First-principles data

Task: estimate the r²SCAN+rVV10 result for Rb<sub>2</sub>KAgCl<sub>4</sub> in Cmcm.
Answer: m*<sub>DOS</sub> (electrons) 0.53 m₀, N<sub>c</sub> at 300 K 9.8e+18 cm^-3, ΔE to next CB 0.25 eV, hole effective mass m<sub>p</sub>* 7.4 m₀, m<sub>h</sub>* (DOS) 8.7 m₀ and valence-band effective DOS at 300 K 6.5e+20 cm^-3

Task: estimate the r2SCAN result for CuAl6(PO4)4(OH)8·4H2O in P-1.
Answer: m*<sub>DOS</sub> (electrons) 14 m₀, N<sub>c</sub> at 300 K 1.3e+21 cm^-3, gap to the next-higher conduction band in the same spin channel 3.96 eV, exchange splitting between the conduction band minima of the two spin channels 3.95 eV, m<sub>h</sub>* (DOS) 15 m₀ and valence-band effective DOS at 300 K 1.5e+21 cm^-3